Calculated properties

Lu7Y8ScO16(O2)8 in Cm, No. 8
functional: HSE
calculated band gap: 5.78 eV

Na2RuH6 in Cmcm, No. 63
functional: HSE
calculated band gap: 1.69 eV

OsGaAl in I4mm, No. 107
functional: GGA-PBEsol
remark: doubtful: the gap is so narrow that the bands may be crossed or inverted
calculated band gap: 0.14 eV

CaPuCl6 in R-3
functional: HSE
calculated band gap: 2.70 eV

CaLaGa3OS6 in P21
functional: HSE
calculated band gap: 3.81 eV

Mg4BeSi10O25 in P2/c, No. 13
functional: DD-r2SCANH
calculated band gap: 9.72 eV

LiNb2O5 in Cmcm, No. 63
functional: HSE
calculated band gap: 0.00 eV

MgCrTi(PO4)3 in R3c
functional: r2SCAN+U
calculated band gap: 2.48 eV

WMoO6, sheet, +0.8% biaxial strain in its plane
functional: GGA-PBEsol
calculated band gap: 1.30 eV

Ba2Sr3Au4 in P21/c, No. 14
functional: r²SCAN
calculated band gap: 0.00 eV

PtTeCl2 in P-1, No. 2
functional: HSE
calculated band gap: 1.66 eV

TiSnPtS6 in P3m1, No. 156, +3.6% shear strain between [1-100] and [11-20]
functional: CAM-B3LYP
remark: doubtful: the k-points may have missed a band edge, or a crossing of bands
calculated band gap: 3.50 eV

Ni4CBi2 in I4/mmm, No. 139
functional: r²SCAN
calculated band gap: 0.00 eV

GaSeS in P-1, No. 2
functional: HSE06+D3
remark: doubtful
calculated band gap: 1.75 eV

CaFeCoSiP in Imm2
functional: GGA-PBEsol
calculated band gap: 0.00 eV

Hg4S3Se in P-4m2, No. 115
functional: HSE
calculated band gap: 0.28 eV